K2Mo3Te4 (Pm-3m), (211) surface by r2SCAN → surface energy per unit area 0.20 J/m2
Li3SbO6H6Cl2 (C2, monoclinic), (110) facet by r²SCAN+rVV10 → surface energy per unit area 0.29 J/m2
TiZr3Ra4O12 (P4/mmm, tetragonal), (201) facet by r2SCAN (remark: may be polar) → surface energy per unit area 1.26 J/m2
Mo4Bi7YO24 (P1, triclinic), (01-1) facet by r2SCAN → surface energy per unit area 0.58 J/m2
CuCsS4 (P2_12_12_1, orthorhombic), (011) facet by r²SCAN+rVV10 → surface energy per unit area 0.27 J/m2
SnGeSeTe (R3m, rhombohedral), (010) facet, film thickness 4.2 Å by AM05 (remark: doubtful: it includes the strain energy of another functional's geometry) → surface energy per unit area 0.22 J/m2
BaCu4S4 (I4/m), (100) surface by r2SCAN → surface energy per unit area 0.48 J/m2
LiSb3O4I2 (Amm2, orthorhombic), (001) facet by r²SCAN+rVV10 → surface energy per unit area 0.36 J/m2
potassium monoferrite (KFeO2) (Pna2_1, orthorhombic), (210) facet by r²SCAN+U → surface energy per unit area 0.95 J/m2
MnNbS5 (P21/m), (101) surface, ending in S over S, S and S by r²SCAN+rVV10 → surface energy per unit area 0.36 J/m2
cobalt(II) pyrophosphate (Co2P2O7) (P2_1/c, monoclinic), (010) facet, film thickness 4.8 Å by r²SCAN+rVV10 (remark: not the ground state) → surface energy per unit area 0.89 J/m2
Al12Zn2CdNi3 (I4_1/amd, tetragonal), (103) facet, non-spin-polarized by r2SCAN → surface energy per unit area 1.22 J/m2
magnesium sulphate (MgSO4) (I4_1/amd, tetragonal), (312) facet by r2SCAN → surface energy per unit area 0.46 J/m2
Au5Ta (Amm2, orthorhombic), (010) facet, film thickness 7.0 Å by HSEsol (remark: doubtful: it includes the strain energy of another functional's geometry) → surface energy per unit area 1.44 J/m2
Ta2CN (P4/mmm, tetragonal), (110) facet, terminated by Ta2CN over Ta2CN by r2SCAN → surface energy per unit area 1.38 J/m2
Mg2Pd5Te (Pbam), (201) surface by r2SCAN → surface energy per unit area 0.94 J/m2
IrFe3 (Fm-3m, cubic), (100) facet, terminated by a half layer of Fe over FeIr by r2SCAN → surface energy per unit area 2.89 J/m2
La2Ni2Sn (P4/mbm), (100) surface, 3.7 Å film by r²SCAN+rVV10 → surface energy per unit area 1.24 J/m2
HfNi2Sb (P6_3/mmc, hexagonal), (11-23) facet, non-spin-polarized by r2SCAN (remark: perhaps lowered by a distortion) → surface energy per unit area 0.90 J/m2
TiSn3O8 (Immm), (011) surface by r2SCAN → surface energy per unit area 1.31 J/m2
Si2B11P (Cm), (11-1) surface by r2SCAN (remark: may be polar) → surface energy per unit area 2.61 J/m2
Sn4GeTe5 (R-3m, rhombohedral), (11-20) facet, film thickness 6.6 Å by HSE06 (remark: doubtful: it includes the strain energy of another functional's geometry) → surface energy per unit area 0.37 J/m2
SnAgY (P-62m, hexagonal), (10-11) facet by r2SCAN → surface energy per unit area 1.17 J/m2
Be2W (P6_3/mmc, hexagonal), (10-11) facet by r2SCAN → surface energy per unit area 3.53 J/m2
Ga3InN4 (Cm, monoclinic), (010) facet, terminated by Ga3InN4 over Ga3InN4 by r2SCAN → surface energy per unit area 1.65 J/m2
PrPt (Cmcm), (001) surface, ending in PrPt over PrPt by r2SCAN → surface energy per unit area 1.20 J/m2
Cu4Ac3Si4 (P-4m2, tetragonal), (113) facet by r2SCAN → surface energy per unit area 1.15 J/m2
beta-indium(II) selenide, (0001) facet by r2SCAN → surface energy per unit area 0.03 J/m2
C4H14Br4N2Pb (P-1, triclinic), (-111) facet, terminated by Br over HBr by r²SCAN+rVV10 → surface energy per unit area 0.26 J/m2
Pd3Pt4 (Immm, orthorhombic), (010) facet, film thickness 9.8 Å by EAM (force field) → surface energy per unit area 2.02 J/m2
La4Cu3Sb8 (I-42m), (100) surface by r2SCAN → surface energy per unit area 0.81 J/m2
Cs3AlBi2 (P21/c), (100) surface by r²SCAN+rVV10 (remark: may be polar) → surface energy per unit area 0.31 J/m2